HgAlGaSe2Te2 (C2) by r2SCAN → computed energy band gap 1.41 eV
(10-10)-oriented PdPtSb2 surface (P-3m1), film thickness 7.1 Å by r2SCAN+SOC → electronic DOS in a window of about ±0.2 eV centered on the Fermi energy 0.667 states/eV per atom